First-principles data

Within r²SCAN+U+rVV10 and r²SCAN+U, Cl13Mo6Na in P-1 is found to have a strongest infrared line of 328 cm-1, a strongest infrared line's intensity of 281 km/mol, a total infrared intensity of 2179 km/mol and a highest polar longitudinal frequency of 382 cm-1.
Within DFT-r2SCAN, HfRu2Sc in Fm-3m is found to have a wavelength (dip in reflectance) of 430 nm and a reflectance (dip in reflectance) of 43 %.